## Ti$_2$FeNiIr$_2$Al$_2$ (#115)
r2SCAN results
Fe-projected spin moment magnitude from a calculation with spin-orbit coupling: 1.39 μB